Simulation summary

Calculations on RhNi4Al5 (space group P4/mmm) with DFT (PBEsol) yield a lowest optical phonon at the zone centre (negative if imaginary) of 90.93 cm⁻¹, a resistivity from phonons at 300 K (in the basal plane) of 7.996 μΩ cm, a resistivity from phonons at 300 K (along c) of 8.976 μΩ cm, an electron-phonon coupling constant λ of 0.259 and an electrons' mean free path at 300 K of 15.86 nm.